β-MgPd3 (Pm-3m) / r2SCAN / scattering efficiency of the strongest Raman line: 0 ×10⁻⁹ per cm per sr / sum of the scattering efficiencies of all Raman lines: 0 ×10⁻⁹ per cm per sr
B2 ScRh (Pm-3m) / r2SCAN / scattering efficiency of the strongest Raman line: 0 ×10⁻⁹ per cm per sr / sum of the scattering efficiencies of all Raman lines: 0 ×10⁻⁹ per cm per sr